Calculated properties

cobalt arsenide (Co$_2$As) (I4/mmm); HSEsol; bulk modulus: 232 GPa
calcium iron oxide (Ca$_2$Fe$_2$O$_5$) (Pnma); r²SCAN+U; bulk modulus: 138 GPa
copper scandium selenide (CuSc$_5$Se$_8$) (F$\bar{4}$3m); DFT-r2SCAN; bulk modulus: 67 GPa
sodalite-type B$_3$C$_3$Sr; DFT-r2SCAN; bulk modulus: 231 GPa
copper cobalt sulfide (CuCoS$_2$) (R$\bar{3}$m); DFT-r2SCAN; bulk modulus: 109 GPa
barium neodymium iron oxide (BaNdFe$_2$O$_5$) (P4/mmm); r²SCAN+U; bulk modulus: 144 GPa
platinum sulfide (PtS$_2$) (R$\bar{3}$m); r²SCAN+rVV10; bulk modulus: 48 GPa
niobium phosphide (Nb$_7$P$_4$) (C2/m); DFT-r2SCAN; bulk modulus: 211 GPa